monoclinic BiGdBa2O6 (space group C2/m, #12) by r²SCAN → Gd quadrupolar coupling constant C_Q (absolute value) 68.5 MHz, max. NQR freq. (Gd) 38.1 MHz, principal component of the electric field gradient at the bismuth site -1.01 ×10²¹ V/m², electric field gradient asymmetry η at the bismuth nucleus 0.90, Bi quadrupolar coupling constant C_Q (absolute value) 10.3 MHz, max. NQR freq. (Bi) 1.60 MHz
monoclinic Ba5Zn2B4O12F2 (space group C2/c, #15) by r²SCAN → ε_s 10.5
orthorhombic Fe2YGeC (space group Cmcm, #63) by r²SCAN → centre of gravity of the occupied Ge 4p states with respect to the Fermi energy -3.76 eV, per-atom electron population of the occupied C(2p) states 3.3, centre of gravity of the occupied C 2p states with respect to the Fermi energy -3.56 eV
orthorhombic Sn3Co2Mn (space group Cmmm, #65) by r²SCAN → shear modulus 59 GPa, E 147 GPa